When Fe₂CoPt (Cmcm, No. 63) is calculated with DFT (LDA) (remark: another spin order may be lower), the net moment is 7.26 μB per formula unit.
We ran DFT (LDA) on CsCrSO₆ (P312, No. 149) (remark: another spin order may be lower) and found that its net moment is 1.00 μB per formula unit.
When SeO₂ (Cccm, No. 66) is calculated with r2SCAN+rVV10, the net moment is 0.00 μB per formula unit.
When Mn₂ZnHgSb₄ (P3̄m1, No. 164) is calculated with DFT (r2SCAN) (remark: not the ground state), the net moment is 6.07 μB per formula unit.
When MgMn₂CrSe₄ (I222, No. 23) is calculated with DFT-PBE, the net moment is 0.00 μB per formula unit.
When SbAsTe3 (R3c) is calculated with r2SCAN+rVV10, the net moment is 0.00 μB per formula unit.
When YZnPO (P63mc) is calculated with DFT (r2SCAN), the net moment is 0.00 μB per formula unit.
We ran DFT (r2SCAN) on Ti₂CuAu₂ (I4/mmm, No. 139) and found that its net moment is 0.00 μB per formula unit.
When Rh₆ZnAl₅ (Immm, No. 71) is calculated with DFT (r2SCAN), the net moment is 0.00 μB per formula unit.
When Ag₂AlBS₄ (I4̄, No. 82) is calculated with DFT (r2SCAN), the net moment is 0.00 μB per formula unit.
We ran r2SCAN+U+rVV10 on SrCo2Cl6 (C2/c) and found that its net moment is 0.00 μB per formula unit.
We ran DFT (r2SCAN) on AcBC₂N₂ (P2₁/m, No. 11) and found that its net moment is 0.00 μB per formula unit.
We ran r2SCAN+D4 on Sb₃Se₂ (C2/m, No. 12) and found that its net moment is 0.00 μB per formula unit.
We ran r2SCAN+rVV10 on AgBi₂F₁₂ (P1̄, No. 2) and found that its net moment is 0.00 μB per formula unit.
We ran DFT-PBE on Np₃Os₄Pt₅ (R3m, No. 160) and found that its net moment is 9.38 μB per formula unit.
We ran hybrid DFT (HSE06) on VTl2F4 (I4/mmm) (remark: other calculations of this phase find no net moment) and found that its net moment is 3.00 μB per formula unit.